Calculations on the Na_Al defect in w-AlN (site fraction 1/24) with PET-OMat-S+D3(BJ) (machine-learned potential) yield a substitution energy of 7.1 eV.

With r²SCAN, we obtain for Sc substituting for Te in TeO2 (C2/c) (1 in 8) (remark: doubtful: it includes the strain energy of another functional's geometry) a substitution energy of -4.5 eV.

Calculations on In substituting for Ag (4-fold site) in Sr2Ag3ZnAl4 (C222) (1 in 9) with r²SCAN yield a substitution energy of -0.3 eV.

Calculations on Ba substituting for La in CaLaPdCu (Amm2) (1 in 6) with BEEF-vdW (remark: doubtful: it includes the strain energy of another functional's geometry) yield a substitution energy of 0.5 eV.